DFT (r2SCAN) gives NiAg₂Zn₅ (No. 139) a ρλ product along the least favorable axis of 11.1 ×10⁻¹⁶ Ω m².

DFT (PBEsol) predicts that the (100) surface of Cu₂NiAsS₄ (No. 121) (10.4 Å film) has a calculated VBM–CBM gap of 0.00 eV.

DFT (PBEsol) gives Ga6AlP3As4 (R3m) an electron effective mass m* of 0.14 m₀.

DFT (r2SCAN) predicts that K₂MgV₂O₇ (No. 136) has an energy above the convex hull of 0.0 meV/atom, a cohesion energy of 5.36 eV/atom and a density of 2.64 g cm⁻³.

mBEEF gives VTaSiC₃ (No. 156) a volume per atom of 11.9 A^3/atom.

r2SCAN and r2SCAN+rVV10 gives BaLaGaS4 (P21/m) (remark: has imaginary modes) an ε∞ of 5.33, an optical index n of 2.31, a birefringence magnitude of 0.096, a reflectance in the transparent region below the gap of 0.156, an electronic contribution to the polarizability of 25.3 Å³ per formula unit and a highest polar LO phonon frequency of 396 cm^-1.

r2SCAN+rVV10 with HSE06 band edges gives Cmcm Ta3N5(001) on P42/mnm SnO2(100) a VBO (film − the substrate) of 2.71 eV and a CBO (film − the substrate) of 2.09 eV.

r2SCAN+rVV10 predicts that YReNSeF₂ (No. 2) has a calculated smallest direct band-gap energy Eg,dir of 1.21 eV.

DFT (r2SCAN) gives Hf₃FeCo₈ (No. 160) a K0 of 185 GPa.

DFT (r2SCAN) predicts that NaO2 (Pnnm) has an rms displacement of Na along the a axis at 298 K of 0.145 angstrom, an rms displacement of Na along the b axis at 298 K of 0.150 angstrom, an rms thermal displacement of Na atoms parallel to c at 298 K of 0.147 angstrom, an rms displacement of O along the a axis at 298 K of 0.134 angstrom, an rms displacement of O along the b axis at 298 K of 0.152 angstrom and an rms thermal displacement of O atoms parallel to c at 298 K of 0.173 angstrom.

r2SCAN + spin-orbit coupling predicts that electrons in BaAsF (No. 63) (remark: The undoped crystal's own electrons and holes change the coefficient by 10 μV/K or more up to 10²¹ per cm³ at 300 K, up to 10²¹ at 600 K and up to 10²¹ at 900 K, and the second set's often at heavier doping and lower temperature too. Those values, of which some even have their sign reversed, hang on the overlap, and on giving electrons and holes the same relaxation time. r2SCAN can close a real gap. HSE06 gives these bands no gap) has a thermopower S with 1e+18 carriers/cm³ at 600 K of 0 μV K⁻¹, a thermopower S with 1e+19 carriers/cm³ at 600 K of 0 μV K⁻¹, a thermopower S with 1e+20 carriers/cm³ at 600 K of 0 μV K⁻¹ and a thermopower S with 1e+21 carriers/cm³ at 600 K of 1 μV K⁻¹.

DFT (r2SCAN) gives the (110) surface of Ba₂PdO₃ (No. 71) (a half-occupied layer of O termination above Ba₂PdO₂, from the bulk band edges) a VBM depth below vacuum of 3.59 eV.

r2SCAN+rVV10 with HSE06 band edges predicts that Fm-3m NaF(100) on Pmc21 AlInN2(010) [wurtzite (10-10)] has a VBO (film − the substrate) of -4.21 eV and a CBO (film − the substrate) of 2.11 eV.

hybrid DFT (HSE06) predicts that the (110) surface of Ta2MoO6 (C2/m) (ending in O over O and Ta, from the bulk band edges) has a surface EA of 3.87 eV.

DFT (r2SCAN) gives Ti₅S₈ (No. 12) a ρλ product along the least favorable axis of 97.0 ×10⁻¹⁶ Ω m².

DFT (r2SCAN) gives Zr₂PNO₅F₆ (No. 109) a density of 2.06 g cm⁻³, an energy relative to competing phases of 144 meV/atom and a cohesion energy of 5.46 eV/atom.